DFT results

- ordered GeS$_{0.6}$Te$_{0.4}$ (C2/m): r2SCAN meta-GGA conventional cell volume (20 atoms) 460.4 Å³